DFT results

r²SCAN with the coupling to phonons gives Nb₃Mo (space group Fm3̄m) (spin-orbit: if heavy) a Sommerfeld coefficient γ in r2SCAN, with any correction for spin-orbit coupling of 18.23 mJ/(mol K²). When Nb0.75Mo0.25 (alloy, bcc, Im-3m) is measured, the Sommerfeld coefficient is 4.52 mJ/(mol K²).